DFT results

film of K$_{2}$Te(110) on Ge(110) by r²SCAN+rVV10 -> work of separation 0.605 J/m², shortest distance across 2.73 Å, interface dipole -2.20 eV
Cu(111)/α-MoB-structured MoB(112) interface by r²SCAN+rVV10 -> work of separation 3.46 J/m², work of adhesion (at most twice the metal's surface energy) 3.46 J/m², contact angle 30 degrees, spacing 1.69 Å